DFT results

crystalline NbOs gate electrode on amorphous ZrO2 | r2SCAN with HSE06 band edges (remark: a learned potential made the glass; doubtful) | p-type barrier height: 3.908 eV
monoclinic GdRbTe2O8 [C2/c] | r2SCAN shifted to the HSE06 gap | absorption threshold for vertical transitions at α = 1 μm⁻¹: 4.10 eV | calculated absorption onset energy minus bandgap: 0.22 eV | absorption threshold for vertical transitions at α = 10 μm⁻¹: 4.76 eV | direct optical absorption coefficient α at λ = 589 nm: 0.00 per μm | theoretical maximum power conversion efficiency of a 0.5 μm thick solar cell from direct absorption: 0.0 %
SrYAgSe3 [P21/m] | r2SCAN+rVV10 | electric field gradient Vzz at Y: -1.93 ×10²¹ V/m² | quadrupole asymmetry parameter for yttrium: 0.85
rhombohedral SnCr2SrO6 [R3], temperature: 300 K | r2SCAN+U | frequency at 50% cumulative lattice thermal conductivity for 100 nm grains: 83 cm⁻¹ | frequency at 90% cumulative lattice thermal conductivity for 100 nm grains: 223 cm⁻¹
tetragonal Ni2BaAs4 [I4/mmm] | r2SCAN | Ba 5d partial density of states at the Fermi level per eV per Ba atom: 0.14 | Ni 3d partial density of states at the Fermi level per eV per Ni atom: 0.56 | As 4s partial density of states at the Fermi level per eV per As atom: 0.021 | As 4p partial density of states at the Fermi level per eV per As atom: 0.30
tetragonal InPO4 [I41/amd] | PBEsol | lowest Γ-point phonon frequency excluding acoustic modes (imaginary reported as negative): 100.2 cm⁻¹ | orientationally averaged electronic relative permittivity εr,∞: 3.475 | lattice thermal conductivity (κxx + κyy + κzz)/3 at 300 K: 7.213 W/(m·K) | κph(300 K) perpendicular to the c axis: 6.335 W/(m·K) | κL along the c axis at 300 K: 8.970 W/(m·K) | average lattice thermal conductivity of the isotopically pure crystal at 300 K: 7.223 W/(m·K)
CaPb2Se3 [Immm] | r2SCAN (remark: doubtful) | hole conductivity effective mass (directional harmonic mean): 0.269 m₀
MgZnSe2 [Cm], neutral Se vacancy (site 2 of 8), 32-atom cell, from the pure elements | BEEF-vdW (remark: doubtful: it includes the strain energy of another functional's geometry) | formation energy: 3.3 eV